Simulation summary

When Cd₃MgAsSe₂I [P1] is calculated with HSE06 hybrid DFT, the unit cell volume (8 atoms) is 245.4 Å³.
We ran MACE-MPA-0 (machine-learned potential) on GaNb₂C [R3m] and found that its unit cell volume (hexagonal axes) is 177.3 Å³ and its number of formula units Z is 3.
When SiS₂ [P4₂/mnm] is calculated with DFT (PBEsol), the unit cell volume is 102.9 Å³, the number of atoms in the cell is 6 and the volume per atom is 17.14 Å³.
When Cu₂Si₂S₅ [P1] is calculated with HSEsol, the unit cell volume (9 atoms) is 163.3 Å³.
When ReSrBa₂O₆ [C2/m] is calculated with r2SCAN meta-GGA, the unit cell volume is 313.6 Å³, the number of formula units Z is 2 and the volume per atom is 15.68 Å³.
We ran DFT (PBEsol) on Mg₃Hg₂S₄Se [R3m] and found that its unit cell volume (hexagonal axes, 30 atoms) is 732.1 Å³.
When MnCoLa₂O₆ [C2/m] is calculated with r2SCAN meta-GGA, the unit cell volume (Z = 2) is 233.4 Å³.
We ran r2SCAN meta-GGA on PbAgNi₂ [Fm3̄m] and found that its unit cell volume is 242.6 Å³, its number of atoms in the cell is 16 and its volume per atom is 15.16 Å³.
When Mo₃N₄ [Pbcn] is calculated with r2SCAN meta-GGA, the unit cell volume (56 atoms) is 607.6 Å³ and the volume per atom is 10.85 Å³.
When AgLiBrI [R3m] is calculated with PBE+D3(BJ), the unit cell volume (hexagonal axes) is 296.2 Å³ and the number of formula units Z is 3.
We ran DFT (PBE) on InGaN₂ [R3̄m] and found that its unit cell volume (hexagonal axes) is 138.8 Å³ and its number of atoms in the cell is 12.
When TiHfCN [R-3m] is calculated with DFT (PBEsol), the unit cell volume (hexagonal axes, 24 atoms) is 258.2 Å³.